Computed values

Task: estimate the r2SCAN with spin–orbit coupling result for Cs2TcI2Br4 (space group I4/mmm).
Answer: μ$_{orb}$ of Br (spins ∥ c) 0.001 μB and Br orbital moment for magnetization along the a axis 0.003 μB

Task: estimate the r2SCAN result for ZrCaSi$_{2}$O$_{7}$ (space group #5).
Answer: theoretical E$_{g}$ 5.37 eV

Q: What does r2SCAN with spin–orbit coupling give for NbP (space group #109) (remark: The undoped crystal's own electrons and holes change the coefficient by 10 μV/K or more up to 10²⁰ per cm³ at 300 K, up to 10²⁰ at 600 K and up to 10²¹ at 900 K, and the second set's often at heavier doping and lower temperature too. Those values, of which some even have their sign reversed, hang on the overlap, and on giving electrons and holes the same relaxation time. r2SCAN can close a real gap. HSE06 gives these bands no gap)?
A: The Seebeck coefficient S$_{a}$ of the undoped material at room temperature is -28 μV/K, the Seebeck coefficient S$_{a}$ of the undoped material at 600 K is -15 μV/K, the Seebeck coefficient S$_{a}$ of the undoped material at 900 K is -12 μV/K, the Seebeck coefficient along c at zero doping and T = 300 K is -9 μV/K, the Seebeck coefficient along c at zero doping and T = 600 K is -4 μV/K and the Seebeck coefficient along c at zero doping and T = 900 K is -18 μV/K.

Q: What does PBEsol give for Ga$_{4}$Ta$_{2}$Sc (space group #139) (remark: without LO-TO splitting)?
A: The highest Γ-point phonon frequency is 278 1/cm.